First-principles data

[r²SCAN+D3] omeiite (OsAs2) [Pnnm]: formation energy from the elements = -0.31 eV/atom
[r²SCAN+U] LaNi₀.₇₅Fe₀.₂₅O₃ [R-3c, no. 167], disordered solid solution (remark: One of its two starts of the spins gave no result, and may have been far lower, so its energies are only upper limits): average nickel–oxygen nearest-neighbour (NN) separation = 1.96 Å, average iron–oxygen nearest-neighbour (NN) separation = 1.95 Å
[r2SCAN meta-GGA] orthorhombic TlPO₄ (thallium(III) phosphate) [Cmcm, no. 63], at 600 kelvin: median mean free path (MFP) of heat-conducting phonons = 4.4 nm, median group velocity of heat-carrying phonons = 2.1 km/s, κ-weighted median phonon relaxation time = 2.3 ps
[r2SCAN meta-GGA] orthorhombic Eu₂TiO₅, at 600 kelvin: κph = 3.2 W m⁻¹ K⁻¹, lattice contribution to thermal conductivity in the isotopically pure limit = 3.2 W m⁻¹ K⁻¹, lattice contribution to the thermal conductivity with 100 nm grains = 2.4 W m⁻¹ K⁻¹, lattice thermal diffusivity αL = 1.2 mm²/s, CV per unit volume = 2.76 MJ/(m³ K), anharmonic phonon line width in % of frequency (heat-capacity-weighted average) = 4.7